Simulation summary

Crystal  Space group  Theory  Result
Sr2FeUO6  P21/c  r2SCAN+U  volume of the unit cell 280.8 Å³; number of formula units Z 2
Al2Rh3B2  Cmmm, #65  DFT (r2SCAN)  volume of the unit cell 159.6 Å³; number of formula units Z 2; volume per atom 11.40 Å³
Al2GaCu  Cmcm, #63  DFT (r2SCAN)  volume of the unit cell 249.3 Å³; number of formula units Z 4
double perovskite RuCoLa2O6  -  r2SCAN+U  volume of the unit cell (Z = 2) 250.4 Å³
Au2In2SnBi  R3m  PET-OMat-S (machine-learned potential)  volume of the unit cell (hexagonal axes) 478.3 Å³; number of formula units Z 3
GaB2NP2  P3m1  DFT-PBEsol  volume of the unit cell 70.09 Å³; number of atoms in the cell 6
CdCaH2O2F2  Pm, #6  r2SCAN+D3(BJ)-ATM  volume of the unit cell (Z = 1) 93.70 Å³; volume per atom 11.71 Å³
LaZn4Ba  F-43m, #216  BEEF-vdW  volume of the unit cell (24 atoms) 575.4 Å³; volume per atom 23.98 Å³